compound; symmetry; system; theory; remark; result
YSc3Se6; No. 11; vacant Y site (Vac_Y), growth conditions most conducive to defect formation; r²SCAN with HSE06 band edges; -; "formation energy at the VBM for charge state +1 1.50 eV; formation energy at the VBM for charge state 0 1.45 eV; formation energy at the VBM for charge state -1 1.48 eV; formation energy at the VBM for charge state -2 2.05 eV; formation energy at the VBM for charge state -3 2.30 eV"
RTP (RbTiO(PO4)); -; Ta at the Ti position (Ta_Ti), Wyckoff position 4a at (0.13, 0.5, 0.57), chemical potentials most favourable to the defect; r²SCAN with HSE06 band edges; "further charges may be stable; Its formation energy is below zero at every Fermi level, so either the crystal takes up this defect in bulk, or a competing phase that would limit it isn't listed"; "formation energy at the VBM for charge state +1 -4.07 eV; formation energy at the VBM for charge state 0 -0.44 eV"
Ag2(NO3)Br; No. 62; vacant Ag site (Vac_Ag), 4c site (0.26, 0.25, 0.97), in equilibrium with the host's decomposition products; r²SCAN with HSE06 band edges; "further charges may be stable; By its imaginary polar vibration the perfect crystal would distort at 0 K, and these numbers are for the undistorted form"; "formation energy at the VBM for charge state 0 0.40 eV; formation energy at the VBM for charge state -1 1.38 eV"
ordered Ga0.5Al0.5P; No. 160; Cr at the Ga position (Cr_Ga), growth conditions most conducive to defect formation; r²SCAN with HSE06 band edges; -; "formation energy at the VBM for charge state +1 1.03 eV; formation energy at the VBM for charge state 0 1.63 eV; formation energy at the VBM for charge state -1 3.04 eV; formation energy at the VBM for charge state -2 5.21 eV"